cubic In<sub>7</sub>AlP<sub>8</sub> [F-43m], phosphorus-on-indium antisite (PIn), at (0, 0, 0) on Wyckoff site 4a, growth optimized to form this defect
functional: r2SCAN+rVV10 with HSE06 band edges
remark: further charges may be stable
formation energy for E<sub>F</sub> in the middle of the band gap: 1.36 eV